DFT results

We ran LDA on NiAs-type SnCu (P63/mmc) (+2% uniaxial strain along [0001], other dimensions held) (remark: doubtful) and found that its axial stress under uniaxial loading (tensile positive) is 3.393 GPa.